formula; space group; functional; G [GPa]; Young's modulus E [GPa]; Poisson's ratio (μ); ρ [g/cm3]; B [GPa]; universal anisotropy factor AU
CuSn(SO4)2; P-1; DFT-r2SCAN; 28.8; 74.8; 0.30; 4.36; 53.9; 1.3